Simulation summary

Task: estimate the OFR2 result for LuBiAl2O6 (P4/mmm, No. 123).
Answer: volume of the unit cell (10 atoms) 101.7 Å³

Q: What does r²SCAN give for ScBeSiP (P4/nmm)?
A: The volume of the unit cell is 116.9 Å³ and the number of formula units Z is 2.

Q: What does r²SCAN give for La2Cr2CSi2 (I4/mmm, No. 139)?
A: The volume of the unit cell (14 atoms) is 263.6 Å³.

Task: estimate the r²SCAN result for Cs4Au2AsP (Amm2).
Answer: volume of the unit cell 579.1 Å³, number of formula units Z 2 and volume per atom 36.19 Å³